Calculations on GaZnAg (C2/m) with r2SCAN meta-GGA yield a states at the Fermi level of 0.29 per eV per atom. With r2SCAN meta-GGA, we obtain for Sc₆GeSe₅ (C2/m) a states at the Fermi level of 0.51 per eV per atom.